DFT results

Calculations on Fe2NiRh9 (space group P4/mmm) with r²SCAN yield a plasma frequency of 4.01 eV, an rms Fermi velocity ⟨v_F²⟩^(1/2) of 2.91 ×10⁵ m/s, a λ × ρ0 of 9.93 ×10⁻¹⁶ Ω m², a minimum plasma frequency of 2.93 eV, an ωp,max of 4.45 eV and a ρλ product along the best axis of 8.21 ×10⁻¹⁶ Ω m².
Calculations on Nb3PN (space group Cmcm) with r²SCAN yield a plasma frequency of 3.96 eV, an rms Fermi velocity ⟨v_F²⟩^(1/2) of 4.50 ×10⁵ m/s, a λ × ρ0 of 15.3 ×10⁻¹⁶ Ω m², a minimum plasma frequency of 2.57 eV, an ωp,max of 4.77 eV and a ρλ product along the best axis of 11.2 ×10⁻¹⁶ Ω m².